compound & space group & method & remark & result \\
\hline
AuAlSiO4 & I-4 & DFT (LDA) & - & volume of the unit cell (Z = 2) 182.4 Å³ \\
Zn(BF4)2 & C2/c & r2SCAN+rVV10 & - & volume of the unit cell (44 atoms) 502.0 Å³ \\
FeSbS2Te2 & P-6m2 & DFT-PBEsol & - & volume of the unit cell 128.8 Å³; number of formula units Z 1 \\
ThPtP & P-6m2 & DFT-PBEsol & - & volume of the unit cell (3 atoms) 59.43 Å³ \\
NiIr3Co4 & C222 & DFT-HSE06 & doubtful: the cell isn't fully relaxed & volume of the unit cell (Z = 2) 204.9 Å³ \\
LaSc4AlN6 & C2/m & DFT-r2SCAN & - & volume of the unit cell 293.7 Å³; number of atoms in the cell 24 \\
ordered LiAlSe0.5S1.5 & C2 & HISS & - & volume of the unit cell (16 atoms) 325.8 Å³ \\
Ba2TiNbS6 & P-3m1 & DFT (LDA) & - & volume of the unit cell 216.9 Å³; number of atoms in the cell 10 \\
YTiO3 & Cc & r2SCAN+U & - & volume of the unit cell (60 atoms) 765.0 Å³; volume per atom 12.75 Å³ \\
rutile SnO2 & P4_2/mnm & SevenNet-l3i5 (machine-learned potential) & - & volume of the unit cell (Z = 2) 75.66 Å³ \\
SbTe & Fm-3m & SevenNet-l3i5 (machine-learned potential) & - & volume of the unit cell 254.5 Å³; number of formula units Z 4; volume per atom 31.81 Å³ \\
FrGdO2 & P6_3/mmc & DFT-r2SCAN & - & volume of the unit cell (8 atoms) 158.8 Å³ \\
Hf2ZrO & Cc & DFT-r2SCAN & - & volume of the unit cell (16 atoms) 278.9 Å³ \\
PtP2 & C2/c & SevenNet-l3i5 (machine-learned potential) & - & volume of the unit cell (12 atoms) 209.8 Å³ \\
VGeO4 & Cmmm & DFT-PBEsol & - & volume of the unit cell (12 atoms) 116.9 Å³; volume per atom 9.739 Å³ \\
TiPtCuZn & I-4m2 & vdW-DF & - & volume of the unit cell (8 atoms) 121.2 Å³; volume per atom 15.15 Å³ \\
Li3YAs2 & P-3m1 & PET-MAD-S 1.6 (machine-learned potential) & - & volume of the unit cell 104.9 Å³; number of atoms in the cell 6; volume per atom 17.48 Å³ \\
BiPd2SbS2 & P21 & r2SCAN+rVV10 & - & volume of the unit cell (12 atoms) 246.0 Å³; volume per atom 20.50 Å³ \\
W2SiGe & P2/m & N12 & - & volume of the unit cell (4 atoms) 59.49 Å³ \\
ordered Ba0.5Sr0.5O & P4/mmm & DFT-r2SCAN & - & volume of the unit cell 78.77 Å³; number of atoms in the cell 4; volume per atom 19.69 Å³ \\
Nb2Ti3Si4 & P2_1/c & DFT-r2SCAN & - & volume of the unit cell (Z = 2) 271.9 Å³; volume per atom 15.11 Å³ \\
Ti2ZnAl3 & P2/m & HSE12s & - & volume of the unit cell 93.32 Å³; number of atoms in the cell 6 \\
Ca6Ag5Bi & Immm & DFT-r2SCAN & - & volume of the unit cell 622.8 Å³; number of formula units Z 2; volume per atom 25.95 Å³ \\
Mg3RhPt2In3 & P-62m & PET-OMat-S (machine-learned potential) & - & volume of the unit cell 167.6 Å³; number of formula units Z 1; volume per atom 18.63 Å³ \\